According to r²SCAN, H6 Na4 Os1 (space group R-3c) has a centroid of the Na-projected phonon DOS of 167 cm^-1, a centroid of the Os-projected phonon DOS of 120 cm^-1 and a centroid of the H-projected phonon DOS of 1012 cm^-1.
At the r²SCAN level, Ge in dilute solid solution in B2 Co1 Mg2 Rh5 (space group P4/mbm) (remark: it replaces Co) shows a heat of solution ΔH_sol at the solubility limit of -0.30 eV and a volume difference relative to the pure host of 1.1 Å³ per solute atom.
At the r²SCAN level, MgAg3Ga3 (space group R-3) shows a ΔE_f of -0.03 eV atom⁻¹.
According to r²SCAN, Al1 Mn2 Ta1 (space group P4/mmm) has a Mn magnetic moment of 3.03 μB, a Ta magnetic moment of -0.77 μB and an Al magnetic moment of -0.14 μB.
According to r2SCAN+rVV10, Ba1 Cu1 Sb1 Se3 (space group P21/m) has a bulk modulus K of 46 GPa.
At the rev-vdW-DF2 level, Ge4 Ni2 Ti1 Zr1 (space group P4mm) shows a ΔE_f of -0.55 eV atom⁻¹.
According to HSE, a vanadium-on-Hf substitution in Ca2 Hf1 O6 Zr1 (space group P21/c) has a (0/+) thermodynamic transition level above the valence band edge of 2.14 eV, a donor ionization energy (0/+) of 3.72 eV, an acceptor ionization energy (-/0) of 3.05 eV, a (-/0) thermodynamic transition level below the conduction band edge of 2.81 eV, a (2-/-) thermodynamic transition level above the valence band edge of 4.63 eV and a (2-/-) thermodynamic transition level below the conduction band edge of 1.23 eV.
At the HSE level, Cu3 In1 Pb1 S4 (space group Ama2) (constrained to the BaCu3InS4 lattice) shows an energy at which optical absorption first reaches 10 per micrometre of 2.416 eV, a R(589 nm) of 30.66 %, a n(589 nm) of 3.471, an extinction coefficient at 589 nm of 0.175, a n(193 nm) of 2.299 and an extinction coefficient at 193 nm of 1.949.
According to r2SCAN+rVV10 with HSE06 band edges, the Pt(111)/wolframite-structured InTaO4(−111) interface has a barrier height Φ_Bn of 2.68 eV.
At the r2SCAN+U level, Cr1 O4 V2 (space group I41/a) shows a Curie temperature T_C of 134 K, a mean-field transition temperature T_MF of 197 K, a Weiss constant θ of 108 K, an energy span of the magnon dispersion of 101 meV, a spin-wave stiffness of 54 meV Å² and an A_ex of 2.3 pJ/m.
According to r²SCAN, La2MgFe2 (space group Cmmm) has a modulus of rigidity (G) of 22.9 GPa, an elastic modulus (E) of 58.0 GPa, a Poisson's ratio σ of 0.26, a density of 5.44 g cm⁻³, a bulk modulus B of 40.4 GPa and a Ranganathan–Ostoja-Starzewski anisotropy index of 0.60.
At the r2SCAN with HSE06 band edges level, a vanadium-on-Ti substitution in titanium pyroarsenate (space group C2/c) (at the chemical potential limit most favorable to the defect) shows a ΔH_f (E_F = E_VBM + E_g/2) of 0.33 eV.